Task: estimate the r²SCAN with HSE06 band edges result for the H interstitial in ZrF₄ [P2₁/c] (in the growth that favours it most).
Answer: formation energy E_f of the defect with charge +1 for a Fermi level at the top of the valence band -3.91 eV, formation energy E_f of the defect with charge 0 for a Fermi level at the top of the valence band 2.48 eV and formation energy E_f of the defect with charge -1 for a Fermi level at the top of the valence band 9.01 eV

Task: estimate the r²SCAN+rVV10 with HSE06 band edges result for a Sn atom occupying a Sb lattice site in Al₂Ca₅Sb₆ [Pbam] (site 4h at 0.02 0.4 0.5, in the growth that favours it most).
Answer: formation energy E_f of the defect with charge +1 for a Fermi level at the top of the valence band 0.42 eV, formation energy E_f of the defect with charge 0 for a Fermi level at the top of the valence band 0.38 eV and formation energy E_f of the defect with charge -1 for a Fermi level at the top of the valence band 0.67 eV